DFT results

Within r²SCAN, mullite-type Bi2Al4O9 is found to have a total magnetic moment per formula unit of 0.00 μB.
Within r²SCAN, Na4LiCoS4 (I222) is found to have a total magnetic moment per formula unit of 0.00 μB.
Ag1 As1 Rb2 Se4 (Fddd) was studied in r2SCAN+rVV10, where its total magnetic moment per formula unit equals 0.00 μB.
Hg3In2Se5S (R3) was studied in r2SCAN+rVV10, where its total magnetic moment per formula unit equals 0.00 μB.
Within r2SCAN+rVV10, I1 S4 U1 (P-1) is found to have a total magnetic moment per formula unit of 1.04 μB.
Within r²SCAN, As1 P1 U1 (P4/nmm) (remark: other calculations of this phase find no net moment) is found to have a total magnetic moment per formula unit of 1.73 μB.
Within r2SCAN+rVV10, Br4 Li2 Mn1 (Cmmm) is found to have a total magnetic moment per formula unit of 0.00 μB.
Within HSE, Mo2 O6 Sc1 (P42/mnm) (remark: the magnetic order is undecided) is found to have a total magnetic moment per formula unit of 3.00 μB.
Within HSE, Ag1 Ga1 S3 Zn1 (Cm) is found to have a total magnetic moment per formula unit of 0.00 μB.
Within r²SCAN, AlB2-type HfB2 (P6/mmm) is found to have a total magnetic moment per formula unit of 0.00 μB.
Within r²SCAN, Bi1 La1 Sb4 (P21/m) is found to have a total magnetic moment per formula unit of 0.00 μB.
MnFeCo3Pd3 (Pmmm) was studied in GGA-PBE (remark: another spin order may be lower), where its total magnetic moment per formula unit equals 11.42 μB.
Within r²SCAN, Ga1 W1 (Pbcm) is found to have a total magnetic moment per formula unit of 0.00 μB.
ilmenite TiNiO3 (R-3) was studied in DFT-LDA, where its total magnetic moment per formula unit equals 0.00 μB.
P1 Ta1 Tc1 (Pnma) was studied in r²SCAN, where its total magnetic moment per formula unit equals 0.00 μB.
NaSbO (P21/m) was studied in r²SCAN, where its total magnetic moment per formula unit equals 0.00 μB.
Within r²SCAN, CaSc2Rh4Ge3 (P-4m2) is found to have a total magnetic moment per formula unit of 0.00 μB.
Within r2SCAN+rVV10, C1 O2 (R-3c) is found to have a total magnetic moment per formula unit of 0.00 μB.
C2 O6 Pb1 Sr1 (R3m) was studied in r²SCAN, where its total magnetic moment per formula unit equals 0.00 μB.
Within r²SCAN, Ba2 Hg1 O6 Ta1 (Fm-3m) is found to have a total magnetic moment per formula unit of 0.00 μB.
As1 Cu1 Hg2 S4 (Cm) was studied in r2SCAN+rVV10, where its total magnetic moment per formula unit equals 0.00 μB.
Within r²SCAN, Mg2 N5 Zr3 (I4/mmm) is found to have a total magnetic moment per formula unit of 0.00 μB.
Ag1 Au1 Ce2 Sn2 (P3m1) was studied in HSE (remark: another spin order may be lower), where its total magnetic moment per formula unit equals 2.05 μB.
Within r2SCAN+rVV10, Ba2Zn3 (Immm) is found to have a total magnetic moment per formula unit of 0.00 μB.
Within r2SCAN+rVV10, Bi2 C2 O13 Rb4 Si2 (R-3) is found to have a total magnetic moment per formula unit of 0.00 μB.
Within GGA-PBEsol, tetragonal YC2 (I4/mmm) is found to have a total magnetic moment per formula unit of 0.00 μB.
SbAs3Te6 (P3m1) was studied in optB86b-vdW, where its total magnetic moment per formula unit equals 0.00 μB.
Mg35Mn4GeO40 (C2/m) was studied in r2SCAN+U, where its total magnetic moment per formula unit equals 0.00 μB.
AlB2-type CrB2 was studied in r2SCANh (remark: in its own antiferromagnetic order), where its total magnetic moment per formula unit equals 0.00 μB.
Ba2Mo2O7Br2 (C2/m) was studied in HSE, where its total magnetic moment per formula unit equals 0.00 μB.
Within GGA-PBEsol, Ba1 Cu10 La1 (Pmmm) is found to have a total magnetic moment per formula unit of 0.00 μB.
As2 Cu1 Dy1 (P4/nmm) was studied in GGA-PBE (remark: 4f moments left out), where its total magnetic moment per formula unit equals 0.00 μB.